[vdW-DF3-opt1] Rb2ScGaBr6 (space group R-3) (remark: without LO-TO splitting): highest-frequency Γ mode without LO–TO splitting = 230 cm^-1